First-principles data

wurtzite cadmium sulfide
functional: r2SCAN
Frohlich mass (hole): 0.86 m_e
Frohlich mass (electron): 0.16 m_e